DFT results

We ran r2SCAN+rVV10 on the (001) surface of C2H3ClCuN (Pnma) (ending in CuH over N) and found that its surface formation energy is 0.23 J/m^2. When ThIr2Zn2 (P4/mmm) is calculated with r²SCAN, the 6d-projected electron count per Th site in the occupied bands is 2.8, the centre of gravity of the occupied Th 6d states with respect to the Fermi energy is -3.26 eV, the 5f-projected electron count per Th site in the occupied bands is 0.6, the centre of gravity of the occupied Th 5f states with respect to the Fermi energy is -2.32 eV, the 5d-projected electron count per Ir site in the occupied bands is 8.2 and the centre of gravity of the occupied Ir 5d states with respect to the Fermi energy is -2.86 eV. We ran r²SCAN on Ti3N (P6322) and found that its nearest-neighbour bond length d(Ti–N) is 2.07 Å. When LiSbBr4 (P2/m) is calculated with r2SCAN+rVV10 shifted to the HSE06 gap, the RI (long-wavelength limit) is 2.29, the high-frequency dielectric constant is 5.26, the refractive index at 589 nm is 2.47, the birefringence Δn at long wavelengths is 0.087, the optical anisotropy Δn (589 nm) is 0.095 and the direct absorption onset at α = 1 μm⁻¹ is 2.78 eV.